Calculated properties

CuAlTeSe in Cc by r²SCAN + spin-orbit coupling -> undoped Seebeck coefficient (900 K) -587 μV/K
rhombohedral DyNa₂KCl₆ in R3 by r²SCAN+rVV10 (remark: 4f levels left out) -> energy above hull 30 meV/atom, density 2.80 g/cm³